Formula  Symmetry  Theory  Cell volume V (6 atoms) [Å³]
Ti2Pt2GeSi  P-4m2, No. 115  GGA-PBEsol  101.6